Calculated properties

- Ta2Co2Ir3Rh in Fmmm, No. 69: HSE12 softest optical mode frequency at q = 0 (negative if unstable) 74.33 cm-1
- La3Ni4Zn2 in C2/m, No. 12: r2SCAN number of 5d electrons per lanthanum atom in filled states 2.5, centroid of the occupied La 5d PDOS (EF = 0) -2.14 eV, number of 4f electrons per lanthanum atom in filled states 0.2, centroid of the occupied La 4f PDOS (EF = 0) -1.63 eV, number of 3d electrons per nickel atom in filled states 8.9, centroid of the occupied Ni 3d PDOS (EF = 0) -1.84 eV
- Ba5SeS3Te in Cm: PET-MAD-S 1.6 (machine-learned potential) formation energy per atom -2.38 eV/atom
- Rb3Li2VF9 in C2/m, No. 12: HSE06 maximum absolute local magnetic moment on V (atomic-sphere integration) 0.78 μ_B